Within DFT (PBE), AuPdCs3 (Pnma, #62) is found to have a unit cell volume (20 atoms) of 978.0 Å³. Within DFT (PBEsol), V3NbO8 (C2/m, #12) is found to have a unit cell volume (24 atoms) of 245.0 Å³. Within r2SCAN meta-GGA, YbHBr (P4/nmm, #129) is found to have a unit cell volume of 118.2 Å³ and a number of atoms in the cell of 6. titanium monosilicide (TiSi) (Pm-3m, #221) was studied in PET-MAD-S 1.6 (machine-learned potential), where its unit cell volume (2 atoms) equals 29.14 Å³ and its volume per atom equals 14.57 Å³. Nb3TaSe2 (P4mm, #99) was studied in DFT-LDA, where its unit cell volume equals 109.8 Å³ and its number of formula units Z equals 1. MgCd2GeTe2Se2 (P3m1) was studied in r2SCAN+rVV10, where its unit cell volume (Z = 1) equals 222.8 Å³ and its volume per atom equals 27.85 Å³. Within r2SCAN meta-GGA, PtRu3Zr2Si3 (Amm2, #38) is found to have a unit cell volume (18 atoms) of 272.3 Å³. HfLi2Na6O6 (P1, #1) was studied in SevenNet-0 (machine-learned potential), where its unit cell volume (15 atoms) equals 187.4 Å³ and its volume per atom equals 12.50 Å³. Zn10Au3AgMg2 (Cm, #8) was studied in DFT (PBEsol), where its unit cell volume equals 501.9 Å³ and its number of formula units Z equals 2. CuSc3Mg3Ge2 (P-62m, #189) was studied in DFT (PBEsol), where its unit cell volume equals 167.2 Å³ and its number of atoms in the cell equals 9. Within optB88-vdW, Y2La2O (P4/mmm, #123) is found to have a unit cell volume of 132.0 Å³ and a number of atoms in the cell of 5. Within r2SCAN+rVV10, As2SeS2 (Cmc21) is found to have a unit cell volume (20 atoms) of 527.8 Å³. Within r2SCAN+rVV10, PdKRb2O2 (Pnnm, #58) is found to have a unit cell volume (Z = 2) of 279.5 Å³. Within DFT (PBEsol), In4CuAu4 (I-42m, #121) is found to have a unit cell volume (Z = 2) of 359.7 Å³. Within r2SCAN meta-GGA, Sr2CoO4 (I4/mmm) is found to have a unit cell volume (Z = 2) of 178.6 Å³. Within HSE06 hybrid DFT, ordered Rb0.75K0.25H (Pm-3m, #221) is found to have a unit cell volume (8 atoms) of 210.2 Å³.